DFT results

Calculations on Pd4Se [P-421c] with PBE yield a volume of the conventional unit cell (Z = 2) of 161.7 Å³ and a volume per atom of 16.17 Å³.
Calculations on CdI2-type nickel dioxide with rev-vdW-DF2 yield a volume of the conventional unit cell (3 atoms) of 29.52 Å³.
With rVV10, we obtain for triclinic As7P [P1] a volume of the conventional unit cell (8 atoms) of 193.4 Å³.
Calculations on orthorhombic AlTa [Cmmm] with r2SCAN yield a volume of the conventional unit cell of 66.20 Å³ and a number of formula units Z of 2.